With r2SCAN, we obtain for Sc6N5 (C2/m) an electrons outside the atoms per formula unit of 0.67.
With r2SCAN, we obtain for Ge3Mg6Sr2 (No. 189) an electrons outside the atoms per formula unit of 1.40.
Calculations on Sc2MgN (Cmcm) with r2SCAN yield an electrons outside the atoms per formula unit of 0.10.
Calculations on K8I3Cl4 (C2/m) with r2SCAN+rVV10 yield an electrons outside the atoms per formula unit of 0.54.
Calculations on H8Zr5 (No. 87) with r2SCAN yield an electrons outside the atoms per formula unit of 0.30.
With r2SCAN, we obtain for Ba8In2P (C2/m) an electrons outside the atoms per formula unit of 0.27.